Calculated properties

Within r2SCAN, AgTlTe (space group Cmcm) is found to have a volume of the conventional unit cell (Z = 4) of 345.3 Å³.
Within PBE+D3(BJ), CuSe (space group P4/nmm, tetragonal) is found to have a cell volume of 71.32 Å³ and a number of atoms in the cell of 4.
MgAg4Cd2Sn (space group R-3m, rhombohedral) was studied in LDA, where its volume of the unit cell (hexagonal axes) equals 435.0 Å³ and its number of atoms in the cell equals 24.
Ag3SnSe2S2 (space group C2, monoclinic) was studied in r2SCAN+rVV10, where its cell volume V (16 atoms) equals 399.7 Å³ and its volume per atom equals 24.98 Å³.
Nb2RuMo (space group P4/mmm, tetragonal) was studied in PET-OMat-S (machine-learned potential), where its unit cell volume (Z = 1) equals 66.09 Å³.
211 MAX phase Zr2AlC was studied in r2SCAN, where its unit cell volume (8 atoms) equals 139.1 Å³ and its volume per atom equals 17.39 Å³.
Sr4Y3F17 (space group P1) was studied in r2SCAN, where its volume of the unit cell equals 647.5 Å³ and its number of atoms in the cell equals 48.
LiLaMn2O6 (space group Pmc21, orthorhombic) was studied in PBE+U, where its conventional cell volume equals 220.4 Å³, its number of formula units Z equals 2 and its volume per atom equals 11.02 Å³.